Crystal  Space group  Theory  Logarithmic average phonon frequency ω_log in r2SCAN [meV]  Clean-limit London penetration depth (r2SCAN) [nm]  r2SCAN superconducting coherence length in the clean limit [nm]  Superconducting gap variation over the Fermi surface (r2SCAN) [%]  λ⟨ω²⟩ (r2SCAN) [meV²]
Ti2Nb2In  I4/mmm, no. 139  r²SCAN  16.6  55  132  65  226